DFT results

Q: What does rVV10 give for SnGeSeTe (#6)?
A: The cell volume V is 236.7 Å³ and the number of formula units Z is 2.